- SrS2O7 [P-1], electrons: r2SCAN + SOC Seebeck coefficient α for a doping density of 1e+18/cm³ at 600 K -526 uV/K, Seebeck coefficient α for a doping density of 1e+19/cm³ at 600 K -330 uV/K, Seebeck coefficient α for a doping density of 1e+20/cm³ at 600 K -150 uV/K
- Li3(TeO3)(OH) [P21/m, #11], n-type carriers: HSE06 + SOC Seebeck coefficient α for a doping density of 1e+18/cm³ at 600 K -737 uV/K, Seebeck coefficient α for a doping density of 1e+19/cm³ at 600 K -538 uV/K, Seebeck coefficient α for a doping density of 1e+20/cm³ at 600 K -341 uV/K, Seebeck coefficient α for a doping density of 1e+21/cm³ at 600 K -153 uV/K
- InAl3Sb4 [P-43m], electrons: r2SCAN + SOC (remark: The undoped crystal's own electrons and holes change the coefficient by 10 μV/K or more up to 10¹⁸ per cm³ at 900 K, and the second set's often at heavier doping and lower temperature too. Those values hang on the gap, and on giving electrons and holes the same relaxation time. r2SCAN usually makes a gap too narrow. HSE06 gives these bands a gap of 1.27 eV) Seebeck coefficient α for a doping density of 1e+18/cm³ at 600 K -483 uV/K, Seebeck coefficient α for a doping density of 1e+19/cm³ at 600 K -292 uV/K, Seebeck coefficient α for a doping density of 1e+20/cm³ at 600 K -153 uV/K, Seebeck coefficient α for a doping density of 1e+21/cm³ at 600 K -100 uV/K
- neodymium dioxymonocyanamide (Nd2O2(CN2)) [P-3m1, #164], n-type carriers: HSE06 hybrid DFT Seebeck coefficient α for a doping density of 1e+18/cm³ at 600 K -649 uV/K, Seebeck coefficient α for a doping density of 1e+19/cm³ at 600 K -453 uV/K, Seebeck coefficient α for a doping density of 1e+20/cm³ at 600 K -270 uV/K, Seebeck coefficient α for a doping density of 1e+21/cm³ at 600 K -119 uV/K
- SbSe [Imm2], holes: HSE06 + SOC Seebeck coefficient α for a doping density of 1e+18/cm³ at 600 K 28 uV/K, Seebeck coefficient α for a doping density of 1e+19/cm³ at 600 K 74 uV/K, Seebeck coefficient α for a doping density of 1e+20/cm³ at 600 K 126 uV/K, Seebeck coefficient α for a doping density of 1e+21/cm³ at 600 K 64 uV/K
- PbTi(PO4)2 [C2/c, #15], n-type carriers: r2SCAN + SOC Seebeck coefficient α for a doping density of 1e+18/cm³ at 600 K -778 uV/K, Seebeck coefficient α for a doping density of 1e+19/cm³ at 600 K -580 uV/K, Seebeck coefficient α for a doping density of 1e+20/cm³ at 600 K -381 uV/K, Seebeck coefficient α for a doping density of 1e+21/cm³ at 600 K -181 uV/K
- lead sulfide (PbS) [Cmcm, #63], hole-type charge carriers: HSE06 + SOC Seebeck coefficient α for a doping density of 1e+18/cm³ at 600 K 556 uV/K, Seebeck coefficient α for a doping density of 1e+19/cm³ at 600 K 361 uV/K, Seebeck coefficient α for a doping density of 1e+20/cm³ at 600 K 190 uV/K, Seebeck coefficient α for a doping density of 1e+21/cm³ at 600 K 74 uV/K
- CuZn2AlS4 [I-42m], holes: HSE06 + SOC Seebeck coefficient α for a doping density of 1e+18/cm³ at 600 K 712 uV/K, Seebeck coefficient α for a doping density of 1e+19/cm³ at 600 K 514 uV/K, Seebeck coefficient α for a doping density of 1e+20/cm³ at 600 K 324 uV/K, Seebeck coefficient α for a doping density of 1e+21/cm³ at 600 K 160 uV/K
- potassium tetraselenoantimonate (K3SbSe4) [R3c, #161], n-type carriers: HSE06 + SOC Seebeck coefficient α for a doping density of 1e+18/cm³ at 600 K -543 uV/K, Seebeck coefficient α for a doping density of 1e+19/cm³ at 600 K -347 uV/K, Seebeck coefficient α for a doping density of 1e+20/cm³ at 600 K -170 uV/K, Seebeck coefficient α for a doping density of 1e+21/cm³ at 600 K -66 uV/K
- Na2PtC2 [P-3m1, #164], hole-type charge carriers: r2SCAN + SOC (remark: The undoped crystal's own electrons and holes change the coefficient by 10 μV/K or more up to 10¹⁹ per cm³ at 300 K, up to 10²⁰ at 600 K and up to 10²⁰ at 900 K, and the second set's often at heavier doping and lower temperature too. Those values, of which some even have their sign reversed, hang on the gap, and on giving electrons and holes the same relaxation time. r2SCAN usually makes a gap too narrow. HSE06 gives these bands a gap of 0.62 eV) Seebeck coefficient α for a doping density of 1e+18/cm³ at 600 K -61 uV/K, Seebeck coefficient α for a doping density of 1e+19/cm³ at 600 K 11 uV/K, Seebeck coefficient α for a doping density of 1e+20/cm³ at 600 K 274 uV/K, Seebeck coefficient α for a doping density of 1e+21/cm³ at 600 K 136 uV/K
- AgCuZnSnTe4 [I-4, #82], hole-type charge carriers: r2SCAN + SOC (remark: The undoped crystal's own electrons and holes change the coefficient by 10 μV/K or more up to 10²⁰ per cm³ at 300 K, up to 10²⁰ at 600 K and up to 10²⁰ at 900 K, and the second set's often at heavier doping and lower temperature too. Those values, of which some even have their sign reversed, hang on the overlap, and on giving electrons and holes the same relaxation time. r2SCAN can close a real gap. HSE06 gives these bands a gap of 0.24 eV) Seebeck coefficient α for a doping density of 1e+18/cm³ at 600 K -24 uV/K, Seebeck coefficient α for a doping density of 1e+19/cm³ at 600 K -16 uV/K, Seebeck coefficient α for a doping density of 1e+20/cm³ at 600 K 55 uV/K, Seebeck coefficient α for a doping density of 1e+21/cm³ at 600 K 68 uV/K
- Na2ThF6 [P321, #150], n-type carriers: HSE06 + SOC Seebeck coefficient α for a doping density of 1e+18/cm³ at 600 K -675 uV/K, Seebeck coefficient α for a doping density of 1e+19/cm³ at 600 K -477 uV/K, Seebeck coefficient α for a doping density of 1e+20/cm³ at 600 K -284 uV/K, Seebeck coefficient α for a doping density of 1e+21/cm³ at 600 K -115 uV/K
- Ba3Hf2TiO9 [P-3m1, #164], hole-type charge carriers: r2SCAN + SOC Seebeck coefficient α for a doping density of 1e+18/cm³ at 600 K 815 uV/K, Seebeck coefficient α for a doping density of 1e+19/cm³ at 600 K 617 uV/K, Seebeck coefficient α for a doping density of 1e+20/cm³ at 600 K 419 uV/K, Seebeck coefficient α for a doping density of 1e+21/cm³ at 600 K 222 uV/K
- vacancy-ordered double perovskite cesium tellurium bromide, hole-type charge carriers: r2SCAN + SOC Seebeck coefficient α for a doping density of 1e+18/cm³ at 600 K 739 uV/K, Seebeck coefficient α for a doping density of 1e+19/cm³ at 600 K 541 uV/K, Seebeck coefficient α for a doping density of 1e+20/cm³ at 600 K 342 uV/K, Seebeck coefficient α for a doping density of 1e+21/cm³ at 600 K 135 uV/K
- Ba2CaIn2O6 [I4/mmm], electrons: r2SCAN + SOC Seebeck coefficient α for a doping density of 1e+18/cm³ at 600 K -462 uV/K, Seebeck coefficient α for a doping density of 1e+19/cm³ at 600 K -269 uV/K, Seebeck coefficient α for a doping density of 1e+20/cm³ at 600 K -109 uV/K
- Ca3SnH2 [Cmcm], electrons: r2SCAN + SOC (remark: The undoped crystal's own electrons and holes change the coefficient by 10 μV/K or more up to 10¹⁸ per cm³ at 600 K and up to 10¹⁹ at 900 K, and the second set's often at heavier doping and lower temperature too. Those values hang on the gap, and on giving electrons and holes the same relaxation time. r2SCAN usually makes a gap too narrow. HSE06 gives these bands a gap of 0.51 eV) Seebeck coefficient α for a doping density of 1e+18/cm³ at 600 K -266 uV/K, Seebeck coefficient α for a doping density of 1e+19/cm³ at 600 K -262 uV/K, Seebeck coefficient α for a doping density of 1e+20/cm³ at 600 K -103 uV/K